formula  space group  method  remark  E$_{form}$ [eV/atom]
Cd5MgS5Se  Cm  DFT-PBEsol  -  -0.7
Ag2SeS  Cm  DFT (r2SCAN)  -  -0.1
triclinic CoKO$_{2}$  P1  DFT (r2SCAN)  -  -1.4
InO  I4/mmm  r²SCANh  -  -1.6
Mn4SbSe8  R-3m  DFT (r2SCAN)  -  -0.6
tetragonal CoGdSi  P4/nmm  DFT-PBEsol  -  -0.8
In2GeSe4  C2/m  r²SCAN+rVV10  -  -0.5
orthorhombic Co$_{3}$Ga$_{3}$HfNi$_{3}$Zr$_{2}$  Imm2  DFT-PBEsol  -  -0.5
tetragonal CaPd$_{2}$Sr  P4/mmm  DFT (r2SCAN)  -  -0.6
trigonal Cl$_{6}$ErKSn  P312  r²SCAN+rVV10  -  -2.1
tetragonal FGaMoO$_{4}$  P4/nmm  r²SCAN+D3(BJ)-ATM  -  -2.2
RbNaAu4P2  I-4  DFT (LDA)  -  -0.2
BaMgAsF  P4/nmm  DFT (r2SCAN)  -  -2.3
ZrHf2W  P4/mmm  PET-OMat-S (machine-learned potential)  -  0.1
monoclinic Br$_{2}$I$_{4}$PaRb$_{2}$  C2/m  r²SCAN+rVV10  -  -1.6
tetragonal Ga$_{8}$Mn$_{4}$Sc  I4/mmm  DFT (r2SCAN)  -  -0.3
monoclinic Br$_{2}$CdClRb  P2$_{1}$/m  DFT (LDA)  doubtful: it includes the strain energy of another functional's geometry  -1.5
orthorhombic Co$_{7}$Fe  Pmmm  BLYP  doubtful: it includes the strain energy of another functional's geometry  0.0
hexagonal AlCe$_{3}$S$_{7}$Ti  P6$_{3}$  DFT (r2SCAN)  -  -2.1
InGa6N4Sb3  Cm  PET-OMat-S (machine-learned potential)  -  0.0
orthorhombic Ca$_{3}$Ge$_{3}$Zn$_{2}$  Cmcm  DFT (r2SCAN)  -  -0.6
monoclinic CaGeTe$_{2}$  Pm  DFT (r2SCAN)  -  -0.9
MgCdB4  Fmmm  r²SCAN+D4  doubtful: it includes the strain energy of another functional's geometry  0.2
hexagonal BRh  P6$_{3}$/mmc  r²SCAN+rVV10  -  -0.4
Hg8S3Se5  R3m  DFT (r2SCAN)  -  -0.2
Mg4CuO5  Immm  MACE-MPA-0 (machine-learned potential)  -  -2.4
monoclinic Lu$_{2}$NbSe$_{8}$Ta  C2  r²SCAN+SOC  doubtful: it includes the strain energy of another functional's geometry  -1.2
orthorhombic O$_{6}$Ta$_{2}$Zn  Imm2  DFT (r2SCAN)  -  -2.7
In6Ga2Te6SeS  P1  PET-MAD-S 1.6 (machine-learned potential)  -  -0.4
trigonal Nb$_{6}$RbSe$_{8}$  P$\bar{3}$  r²SCAN+rVV10  -  -1.1
monoclinic NiSi$_{2}$W  Cm  hybrid DFT (HSE06)  doubtful: it includes the strain energy of another functional's geometry  -0.2
monoclinic AgGdO$_{12}$P$_{4}$  P2$_{1}$/c  DFT (r2SCAN)  -  -2.4